First-principles data

At the r2SCAN+rVV10 level, (NO2)8Rh(AsF6)7F6 (P-1) (remark: the magnetic order is undecided) shows a net magnetic moment of 2.00 μB/formula unit. According to vdW-DF2, Fe7Co3 (P3m1) (remark: another spin order may be lower) has a net magnetic moment of 22.21 μB/formula unit. According to r2SCAN+U, SrGeMoO5 (C2/c) has a net magnetic moment of 0.00 μB/formula unit. At the r2SCAN0 level, K2LiScF6 (P-3m1) shows a net magnetic moment of 0.00 μB/formula unit. According to HSE, ilmenite-type nickel titanate (remark: not the ground state) has a net magnetic moment of 2.0 μB/formula unit. At the GGA-PBE level, HfTaTiO6 (Imm2) (remark: another spin order may be lower) shows a net magnetic moment of 1.00 μB/formula unit. According to r²SCAN, Ca5CAs2 (C2/m) (remark: the magnetic order is undecided) has a net magnetic moment of 0.10 μB/formula unit. At the r2SCAN+U level, CaMn3O6 (C2/c) shows a net magnetic moment of 0.00 μB/formula unit. At the WC level, FePdNi4 (F-43m) (remark: doubtful; another spin order may be lower) shows a net magnetic moment of 5.21 μB/formula unit. At the r²SCAN level, β′-AuZn shows a net magnetic moment of 0.00 μB/formula unit. According to r²SCAN, CsCN3H4 (Pnma) has a net magnetic moment of 0.00 μB/formula unit. According to r²SCAN, Nb2V5Cu3 (P4/nmm) has a net magnetic moment of 0.00 μB/formula unit. At the r2SCAN+rVV10 level, CdPb2As2 (R-3m) shows a net magnetic moment of 0.00 μB/formula unit. According to r2SCAN+rVV10, Rb5Te3 (I4/m) has a net magnetic moment of 0.00 μB/formula unit. According to r²SCAN, HfTi2Zn3 (P4/mmm) has a net magnetic moment of 0.00 μB/formula unit. At the GGA-PBE level, FePt2Ni (Pmm2) (remark: another spin order may be lower) shows a net magnetic moment of 4.27 μB/formula unit.